{"compound": "Ca2CuIrO6", "space_group": "P-1, triclinic", "method": "r2SCAN+U", "nearest neighbours (Cu–O) [Å]": 1.92, "nearest neighbours (Ir–O) [Å]": 1.92, "nearest neighbours (Ca–O) [Å]": 2.30}
{"compound": "amorphous hafnium strontium oxynitride (Sr/(Hf+Sr) = 0.24, N/(N+O) = 0.16)", "method": "r²SCAN", "remark": "a learned potential made the glass", "static dielectric constant": 18.667}
{"compound": "Nb4GaC2P", "space_group": "P-6m2, hexagonal", "method": "GGA-PBEsol", "energy of formation [eV/atom]": -0.76}
{"compound": "CdGa4Sb4S", "space_group": "R3m, rhombohedral", "system": "T = 300 K", "method": "r2SCAN+rVV10", "median free path (heat carriers) [nm]": 150, "median speed (heat carriers) [km/s]": 2.1, "median lifetime (heat carriers) [ps]": 71}
{"compound": "ordered In0.5Al0.5N", "space_group": "Pmc21, orthorhombic", "system": "Al_In center, μi fixed by the host's decomposition phases", "method": "r2SCAN with HSE06 band edges", "formation energy with Fermi level at valence band top (charge 0) [eV]": 0.25}
{"compound": "(11-20) Cs2KVF6 surface", "space_group": "R-3m, rhombohedral", "system": "terminated by 2 F over Cs2KVF2", "method": "r2SCAN+U", "surface energy [J/m2]": 0.39}
{"compound": "Rb2HfF4Cl2", "space_group": "C2/m", "method": "r2SCAN+D3(BJ)", "mean electronic relative permittivity": 2.307, "long-wavelength refractive index (mean over directions)": 1.519}
{"compound": "TiNi2Si2", "space_group": "I4/mmm, tetragonal", "method": "HSE", "lowest optical phonon at the zone centre (negative if imaginary) [cm⁻¹]": 150.5}
{"compound": "CaLaPdGa", "space_group": "F-43m, cubic", "method": "r²SCAN", "reflectance (450 nm) [%]": 52, "reflectance (550 nm) [%]": 52, "reflectance (633 nm) [%]": 42, "reflectance (650 nm) [%]": 42}
{"compound": "C12H11ClN4O", "space_group": "P-1", "method": "r2SCAN+rVV10", "elastic constant (C11) [GPa]": 30.3, "elastic constant (C12) [GPa]": 13.8, "elastic constant (C13) [GPa]": 12.6, "elastic constant (C22) [GPa]": 17.1, "elastic constant (C23) [GPa]": 10.6, "elastic constant (C33) [GPa]": 22.9}
{"compound": "CaAuAs", "space_group": "P63/mmc, hexagonal", "method": "r2SCAN+SOC", "remark": "The undoped crystal's own electrons and holes change the coefficient by 10 μV/K or more up to 10²⁰ per cm³ at 300 K, up to 10²⁰ at 600 K and up to 10²⁰ at 900 K, and the second set's often at heavier doping and lower temperature too. Those values hang on the overlap, and on giving electrons and holes the same relaxation time. r2SCAN can close a real gap", "undoped conductivity over relaxation time (a, 300 K) [×10¹⁸ per Ω m s]": 36, "undoped conductivity over relaxation time (a, 600 K) [×10¹⁸ per Ω m s]": 40, "undoped conductivity over relaxation time (a, 900 K) [×10¹⁸ per Ω m s]": 45, "undoped conductivity over relaxation time (c, 300 K) [×10¹⁸ per Ω m s]": 3.6, "undoped conductivity over relaxation time (c, 600 K) [×10¹⁸ per Ω m s]": 3.8, "undoped conductivity over relaxation time (c, 900 K) [×10¹⁸ per Ω m s]": 4.2}
{"compound": "(150) beta-tungsten monoboride surface", "space_group": "Cmcm, orthorhombic", "method": "r²SCAN", "work function [eV]": 4.73}